DFT results

Mg3PI3 (Pm) was studied in vdW-DF2, where its cell volume (7 atoms) equals 254.6 Å³ and its volume per atom equals 36.37 Å³.

C2 O1 S1 Zr4 (C2/m) was studied in DFT-PBEsol, where its cell volume (16 atoms) equals 219.1 Å³.

half-Heusler LiZnP was studied in HSEsol, where its cell volume (Z = 4) equals 183.1 Å³ and its volume per atom equals 15.26 Å³.

As1 Bi3 Mg4 Rb4 (I4mm) was studied in hybrid DFT (HSE06), where its cell volume (Z = 2) equals 826.1 Å³ and its volume per atom equals 34.42 Å³.

Within bond-order (force field), Cd3 Se1 Te2 (P3m1) is found to have a cell volume (Z = 1) of 190.5 Å³.

Within DFT (r2SCAN), K2Pd5Se6 (P-3m1) is found to have a cell volume (13 atoms) of 291.8 Å³.

MnMoP2 (P63/mmc) was studied in DFT (LDA), where its cell volume equals 102.8 Å³ and its number of formula units Z equals 2.

KSeO4 (P-1) was studied in DFT (r2SCAN), where its cell volume equals 204.3 Å³, its number of formula units Z equals 2 and its volume per atom equals 17.03 Å³.

Within BEEF-vdW, Co2 Sn1 Ti1 (I4/mmm) is found to have a cell volume (Z = 2) of 113.6 Å³ and a volume per atom of 14.20 Å³.

Within hybrid DFT (HSE06), Ti(CO3)2 (Pa-3) is found to have a cell volume of 428.8 Å³, a number of atoms in the cell of 36 and a volume per atom of 11.91 Å³.

Within DFT (r2SCAN), Al1 As1 Ga1 P1 (I2₁2₁2₁) is found to have a cell volume of 345.1 Å³, a number of formula units Z of 4 and a volume per atom of 21.57 Å³.

Within PET-OMat-S (machine-learned potential), Cu1 Li1 S1 (P4₂/mmc) is found to have a cell volume of 86.54 Å³ and a number of formula units Z of 2.

Cs1 Dy1 S2 (R3̄m) was studied in r²SCAN+rVV10, where its cell volume (hexagonal axes) equals 342.1 Å³ and its number of formula units Z equals 3.

Within rVV10, S1 Se3 Zr2 (Pmn2₁) is found to have a cell volume of 308.7 Å³ and a number of formula units Z of 2.

Within r²SCAN+rVV10, Ge1 O6 Si2 (C2/c) is found to have a cell volume (Z = 4) of 482.8 Å³.

Within DFT-PBEsol, As1 Co1 Li1 (P4/nmm) is found to have a cell volume (6 atoms) of 82.65 Å³.